Simulation summary

MACE-MPA-0+D3(BJ) (machine-learned potential) run on AsSeI (space group C2/m) finished: unit-cell volume = 353.2 Å³, number of atoms in the cell = 12
PBEsol run on GaAlO3 (space group R3m) finished: unit-cell volume (hexagonal axes) = 162.2 Å³, number of atoms in the cell = 15, volume per atom = 10.81 Å³
HSE06 run on ZrTi3O8 (space group P2) finished: unit-cell volume = 127.9 Å³, number of atoms in the cell = 12
r2SCAN run on BaNa2GeSSe3 (space group Cmc21) finished: unit-cell volume (32 atoms) = 861.2 Å³
r2SCAN run on CaPb(BO3)2 (space group R-3) finished: unit-cell volume (hexagonal axes, Z = 3) = 349.8 Å³, volume per atom = 11.66 Å³
HSE06 run on BaO (space group P42/mnm) finished: unit-cell volume = 216.6 Å³, number of formula units Z = 4
r2SCAN run on Cs2CdF4 (space group I4/mmm) finished: unit-cell volume = 295.7 Å³, number of atoms in the cell = 14
PBEsol+D3(BJ) run on NaLiSiH6 (space group F-43m) finished: unit-cell volume = 324.8 Å³, number of formula units Z = 4, volume per atom = 9.023 Å³
PBEsol run on PdAu (space group Pmma) finished: unit-cell volume (4 atoms) = 63.02 Å³
r2SCAN run on Ti2Ni9Al (space group P4/mmm) finished: unit-cell volume (Z = 1) = 134.6 Å³
r2SCAN run on MgNiRh4Ga2 (space group P4/mmm) finished: unit-cell volume = 107.4 Å³, number of atoms in the cell = 8, volume per atom = 13.42 Å³
PET-OMAD-S (machine-learned potential) run on CdZnSSe (space group P3m1) finished: unit-cell volume = 94.13 Å³, number of atoms in the cell = 4
r2SCAN run on Fr2CsScF6 (space group Fm-3m) finished: unit-cell volume (40 atoms) = 907.6 Å³, volume per atom = 22.69 Å³
r2SCAN run on ScMg2Sb (space group P4/mmm) finished: unit-cell volume (Z = 1) = 86.72 Å³
PBEsol run on Sc4AlN5 (space group I4/m) finished: unit-cell volume = 212.9 Å³, number of formula units Z = 2
r2SCAN+rVV10 run on Ti2AgH2 (space group I4/mmm) finished: unit-cell volume = 109.2 Å³, number of atoms in the cell = 10
PET-OMAD-S (machine-learned potential) run on YTe2 (space group P4/nmm) finished: unit-cell volume (6 atoms) = 168.0 Å³, volume per atom = 28.01 Å³
PBEsol run on SnSi3O8 (space group Fmm2) finished: unit-cell volume = 962.8 Å³, number of atoms in the cell = 48
PET-OMAD-S (machine-learned potential) run on CuPtSb (space group Cmce) finished: unit-cell volume = 414.7 Å³, number of atoms in the cell = 24
WC run on SiGe (space group R-3m) finished: unit-cell volume (hexagonal axes) = 521.8 Å³, number of formula units Z = 12
r2SCAN run on Fe2Mn (space group Immm) (remark: not the ground state; doubtful) finished: unit-cell volume = 77.86 Å³, number of atoms in the cell = 6
N12 run on Pt3RhCu2Al6 (space group I4mm) finished: unit-cell volume = 329.8 Å³, number of formula units Z = 2
r2SCAN run on Cu3Ag (space group Pmmn) finished: unit-cell volume (8 atoms) = 103.6 Å³
PBEsol run on CuAu-ordered AlGaN2 (space group P-4m2) finished: unit-cell volume = 43.72 Å³, number of formula units Z = 1